DFT results

r2SCAN run on hexagonal Y3RhIn5 in P-62m, #189 finished: plasma frequency ωp = 3.09 eV, rms Fermi velocity ⟨v_F²⟩^(1/2) = 5.40 ×10⁵ m/s, ρλ = 28.6 ×10⁻¹⁶ Ω m², smallest principal plasma frequency = 2.82 eV, ħω_p (max) = 3.22 eV, product of bulk resistivity and mean free path (ρ0λ) along the optimal axis = 27.8 ×10⁻¹⁶ Ω m²
r2SCAN+rVV10 run on monoclinic CeHCl5 in C2/c, #15 finished: average volume of cerium atoms by Bader partitioning = 18.0 Å³, average volume of hydrogen atoms by Bader partitioning = 2.6 Å³, average volume of chlorine atoms by Bader partitioning = 32.4 Å³
r2SCAN+rVV10 with HSE06 band edges run on monoclinic Y3BiSe6 in P21/m, #11, selenium vacancy (V_Se), crystallographic site 2e at (0.38, 0.25, 0.53), synthesis conditions most favoring the defect (remark: further charges may be stable) finished: formation energy at the VBM for charge state +2 = -0.86 eV, formation energy at the VBM for charge state 0 = 1.29 eV
r2SCAN run on cubic Cu in Fm-3m, #225 finished: density = 9.25 g/cc, energy above the convex hull of competing phases = -2 meV atom⁻¹, cohesive energy (E_coh) = 3.89 eV/atom, density of states at the Fermi level = 0.28 per eV per atom [lab value: density = 8890 kg/m³ (fcc), cohesive energy = 81 kcal/mol (fcc)]
HSE06 run on Y4OsBr4 in C2/c finished: theoretical bandgap energy = 1.30 eV
r2SCAN run on Ca3NbN3 in Cmcm finished: elastic tensor component C44 = 55.2 GPa, elastic tensor component C55 = 54.2 GPa, elastic tensor component C66 = 61.1 GPa
r2SCAN+rVV10 run on KCl (001)–Ni (111) interface finished: metal–substrate distance = 2.64 Å
r2SCAN run on CaMgGa2Al2 in P-3m1 finished: heat of formation = -0.28 eV/atom
r2SCAN run on tetragonal Fe3Ni in I4/mmm, #139 finished: Im ε_inter at ħω = 3 eV = 13, Im ε_inter at ħω = 5 eV = 6.1
a learned potential run on glassy As0.43Se0.269S0.221Si0.08 finished: density = 3.542 g/cc, number density = 33.955 atoms/nm³, average coordination number = 2.598
r2SCAN run on monoclinic Y2AgC in P21/m, #11 finished: principal EFG component Vzz at the Ag site = 3.00 ×10²¹ V/m², silver electric field gradient (EFG) asymmetry parameter = 0.41, principal EFG component Vzz at the C site = 0.49 ×10²¹ V/m², carbon electric field gradient (EFG) asymmetry parameter = 0.01
r2SCAN run on Co3GeN in Cmcm finished: volume per atom = 10.3 Å3/atom
r2SCAN run on perovskite SrHfS3, temperature: 300 K finished: lattice thermal conductivity = 2.2 W/mK, lattice thermal conductivity κ_pure of isotopically pure material = 2.2 W/mK, lattice thermal conductivity of a polycrystal with 100 nm grains = 1.6 W/mK, thermal diffusivity due to phonons = 1.3 mm²/s, volumetric heat capacity at constant volume = 1.65 MJ/(m³ K), heat-capacity-weighted anharmonic phonon linewidth as a percentage of frequency = 2.9
r2SCAN+U run on BaV2(P2O7)2 in P-1 finished: average volume of barium atoms by Bader partitioning = 25.5 Å³, average volume of vanadium atoms by Bader partitioning = 7.9 Å³, average volume of phosphorus atoms by Bader partitioning = 2.8 Å³, average volume of oxygen atoms by Bader partitioning = 15.4 Å³
HSE06+BSE run on rhombohedral CaPbF6 in R-3, #148 finished: binding energy Eb of the lowest-energy direct exciton = 1.621 eV, E_opt (first bright exciton) = 3.156 eV, refractive index n at 589 nm with electron-hole interaction = 1.786
r2SCAN run on monoclinic Hf2ON2 in P2/c, #13 finished: spin-orbit-corrected cohesive energy E_coh = 7.26 eV/atom
r2SCAN run on rhombohedral Y8AsP3S4 in R-3m, #166 finished: Im ε_inter at ħω = 0.5 eV = 3.6, Im ε_inter at ħω = 0.75 eV = 3.1, Im ε_inter at ħω = 1 eV = 1.9, Im ε_inter at ħω = 1.25 eV = 1.0, Im ε_inter at ħω = 1.5 eV = 0.62, Im ε_inter at ħω = 2 eV = 0.45
HSE06 run on monoclinic LaBiO4 in C2/c, #15 finished: volume per atom = 14.7 Å3/atom
r2SCAN with spin–orbit coupling run on BiAl2S4 in P4/nnc finished: a-axis electrical conductivity per relaxation time σ/τ of the undoped material at 900 K = 2.4e-05 ×10¹⁸ per Ω m s, intrinsic c-axis conductivity per unit relaxation time (σc/τ) at T = 900 K = 3.4e-05 ×10¹⁸ per Ω m s
r2SCAN with HSE06 band edges run on tetragonal Al2GeSe in I-42d, #122, magnesium-on-aluminum substitution (Mg_Al), under the most favorable growth conditions for the defect finished: formation energy ΔEf with the Fermi level at the center of the bandgap = 1.28 eV
LDA run on rhombohedral Sr2NBr in R3m, #160 (remark: doubtful: it includes the strain energy of another functional's geometry) finished: heat of formation = -1.57 eV/atom
r2SCAN with spin–orbit coupling run on trigonal Hg3MnS2F6 in P-3m1, #164 finished: spin magnetization = 0.16 T
phonons alone in r2SCAN, at 300 K run on tetragonal Mg3Ag2 in I4/mmm, #139 finished: electron λ_mfp (300 K, r2SCAN, any SOC correction applied) = 25.6 nm, phonon-limited electrical resistivity at 300 K (r2SCAN, including any spin-orbit correction) = 4.36 μΩ cm
SevenNet-0 (machine-learned potential) run on TaVO5 in P4/n, (100) surface, 3.4 Å film (remark: doubtful: the cell's symmetry or starting geometry may have kept it from a lower structure) finished: surface energy per unit area = 1.33 J m-2